First-principles data

compound & symmetry & theory & result \\
\hline
La4C2Br5 & Immm & r²SCAN+rVV10 & energy above hull (E_hull) 0.0 meV atom⁻¹; cohesive energy 5.31 eV/atom; Fermi-level density of states 0.18 per eV per atom; unenhanced Sommerfeld coefficient γ 4.6 mJ/(mol K²); density ρ 5.43 g/cm3 \\
tetragonal Y5Au4In & P4/mmm & r2SCAN & energy above hull (E_hull) 37 meV atom⁻¹; cohesive energy 4.52 eV/atom; Fermi-level density of states 0.58 per eV per atom; unenhanced Sommerfeld coefficient γ 13.6 mJ/(mol K²); density ρ 9.41 g/cm3; formation energy per atom including spin-orbit coupling -0.877 eV/atom \\